Computed values

At the DFT (r2SCAN) level, Ca3Ag9Ga2 [Immm, No. 71] shows a mean atoms-in-molecules (AIM) basin volume for Ca of 14.8 Å³, a mean atoms-in-molecules (AIM) basin volume for Ag of 23.5 Å³ and a mean atoms-in-molecules (AIM) basin volume for Ga of 19.3 Å³.
According to r2SCAN+rVV10, Cs3TiBr7 [P4/mbm, No. 127] has a mean atoms-in-molecules (AIM) basin volume for Cs of 39.7 Å³, a mean atoms-in-molecules (AIM) basin volume for Ti of 9.0 Å³ and a mean atoms-in-molecules (AIM) basin volume for Br of 39.4 Å³.